PBEsol+DMFT gives a (11-20)-oriented PtPdNi2 surface in R-3m, No. 166 (6.7 Å slab) an electronic heat capacity coefficient γ of 57.36 mJ/(mol K²).
PBEsol+DMFT predicts that Co2Hf3Ge4 in C2/m has an electronic heat capacity coefficient γ of 15.201 mJ/(mol K²).
PBEsol+DMFT gives CaRh2Sn7 in I4/mmm an electronic heat capacity coefficient γ of 9.30 mJ/(mol K²).
PBEsol+DMFT gives a (001)-oriented HfVGe surface in P4/nmm, No. 129 (7.2 Å slab) an electronic heat capacity coefficient γ of 12.489 mJ/(mol K²).
PBEsol+DMFT predicts that a (0001)-oriented TaRh3 surface in P6_3/mmc, No. 194 (8.8 Å slab) has an electronic heat capacity coefficient γ of 17.124 mJ/(mol K²).
PBEsol+DMFT predicts that ScTaMo4 in F-43m has an electronic heat capacity coefficient γ of 7.494 mJ/(mol K²).
PBEsol+DMFT gives NbFeIr6 in P-6m2 (remark: not the ground state) an electronic heat capacity coefficient γ of 40.392 mJ/(mol K²).
PBEsol+DMFT gives Ni3AgC in Pm-3m, No. 221 an electronic heat capacity coefficient γ of 30.690 mJ/(mol K²).
PBEsol+DMFT gives CoNiAs in F-43m an electronic heat capacity coefficient γ of 8.334 mJ/(mol K²).
PBEsol+DMFT gives ZrNbCN in Pmma, No. 51 (biaxially strained by +0.5% in the (001) plane) an electronic heat capacity coefficient γ of 1.900 mJ/(mol K²).
PBEsol+DMFT predicts that VS in P-6m2 (on the lattice of NbS) has an electronic heat capacity coefficient γ of 11.114 mJ/(mol K²).
PBEsol+DMFT predicts that NbSn3S2Se6 in P3m1 has an electronic heat capacity coefficient γ of 10.19 mJ/(mol K²).